crystal	symmetry	theory	result
CaLa2MgFe	P4/mmm, no. 123	r2SCAN	PDOS(EF) of calcium 3d orbitals per eV per atom of Ca 0.42; PDOS(EF) of lanthanum 5d orbitals per eV per atom of La 0.71; PDOS(EF) of lanthanum 4f orbitals per eV per atom of La 0.075; PDOS(EF) of iron 3d orbitals per eV per atom of Fe 0.47
Sr2CaPt4Sn3	P-4m2	r2SCAN	PDOS(EF) of strontium 4d orbitals per eV per atom of Sr 0.48; PDOS(EF) of calcium 3d orbitals per eV per atom of Ca 0.31; PDOS(EF) of platinum 5d orbitals per eV per atom of Pt 0.29; PDOS(EF) of tin 5s orbitals per eV per atom of Sn 0.043; PDOS(EF) of tin 5p orbitals per eV per atom of Sn 0.61
Sc2RhPd5	Pbam, no. 55	r2SCAN	PDOS(EF) of scandium 3d orbitals per eV per atom of Sc 0.40; PDOS(EF) of rhodium 4d orbitals per eV per atom of Rh 1.65; PDOS(EF) of palladium 4d orbitals per eV per atom of Pd 0.57
GdCo2In	Pmma, no. 51	r2SCAN	PDOS(EF) of gadolinium 5d orbitals per eV per atom of Gd 0.55; PDOS(EF) of gadolinium 4f orbitals per eV per atom of Gd 0.020; PDOS(EF) of cobalt 3d orbitals per eV per atom of Co 0.67; PDOS(EF) of indium 5s orbitals per eV per atom of In 0.028; PDOS(EF) of indium 5p orbitals per eV per atom of In 0.28
Hf5Ti	P-62m	r2SCAN	PDOS(EF) of hafnium 5d orbitals per eV per atom of Hf 0.57; PDOS(EF) of titanium 3d orbitals per eV per atom of Ti 0.84
NiPd5Se8	F-43m, no. 216	r2SCAN	PDOS(EF) of nickel 3d orbitals per eV per atom of Ni 1.01; PDOS(EF) of palladium 4d orbitals per eV per atom of Pd 0.39; PDOS(EF) of selenium 4p orbitals per eV per atom of Se 0.48
Sr8AgGa2	Cm, no. 8	r2SCAN	PDOS(EF) of strontium 4d orbitals per eV per atom of Sr 0.58; PDOS(EF) of silver 4d orbitals per eV per atom of Ag 0.016; PDOS(EF) of gallium 4s orbitals per eV per atom of Ga 0.018; PDOS(EF) of gallium 4p orbitals per eV per atom of Ga 0.84
Ag5Au	Cmmm	r2SCAN	PDOS(EF) of silver 4d orbitals per eV per atom of Ag 0.038; PDOS(EF) of gold 5d orbitals per eV per atom of Au 0.059